First-principles data

When MoRu (P4/mmm) is calculated with SevenNet-l3i5 (machine-learned potential), the conventional cell volume (Z = 1) is 29.77 Å³.
We ran PET-MAD-S 1.6 (machine-learned potential) on Fr2PIBr4 (I4mm) and found that its unit cell volume is 650.8 Å³ and its number of formula units Z is 2.
When CdPb3Se3Te (R3m) is calculated with GFN1-xTB (tight binding), the unit cell volume (hexagonal axes) is 639.6 Å³ and the number of formula units Z is 3.
When Pb4Ni3Pt2 (P3m1) is calculated with PBEsol, the volume of the unit cell (Z = 1) is 168.0 Å³ and the volume per atom is 18.66 Å³.